Simulation summary

Calculations on Lu3GaSe2 (Immm) with DFT (r2SCAN) yield a resistivity times mean free path along worst axis of 52.4 ×10⁻¹⁶ Ω m². With r²SCAN+U, we obtain for CaZnCoF₆ (#163) a field gradient Vzz (Ca) of -0.41 ×10²¹ V/m², a field gradient's asymmetry (Ca) of 0.00, a quadrupole coupling size (Ca) of 0.406 MHz, a highest NQR line (Ca) of 0.087 MHz, a field gradient Vzz (Zn) of 1.34 ×10²¹ V/m² and a field gradient's asymmetry (Zn) of 0.00. Calculations on BaHfIrAl (#216) with DFT (PBEsol) yield a lowest optical phonon at the zone centre (negative if imaginary) of 91.28 cm⁻¹. Calculations on NiSi2 (Fm-3m) (+2% biaxial strain in the (001) plane) with hybrid DFT (HSE06) (remark: without LO-TO splitting) yield a highest zone-center phonon frequency of 370 cm⁻¹. With r²SCAN+rVV10 shifted to the HSE06 gap, we obtain for Ba₂Ca₂SbAsO (#107) a refractive index at long wavelengths of 2.78, an electronic permittivity of 7.75, a refractive index at 589 nm of 3.02, a birefringence at long wavelengths of 0.207, a birefringence at 589 nm of 0.050 and an onset of direct absorption at 1 per μm of 1.00 eV. With DFT (r2SCAN), we obtain for Hf₂V₃Ge₄ (#14) a volume of 15.5 Å³ per atom. With DFT (PBEsol), we obtain for YbWF₆ (#225) a formation energy of -2.81 eV per atom. Calculations on valence-band holes in AgTiO(AsO₄) (#15) with HSE06 with spin–orbit coupling (remark: The holes are so heavy that they may hop rather than move in bands, which the calculation assumes) yield a Seebeck coefficient at 600 K (doping 1e+18 per cm³) of 792 μV/K, a Seebeck coefficient at 600 K (doping 1e+19 per cm³) of 594 μV/K, a Seebeck coefficient at 600 K (doping 1e+20 per cm³) of 395 μV/K and a Seebeck coefficient at 600 K (doping 1e+21 per cm³) of 194 μV/K.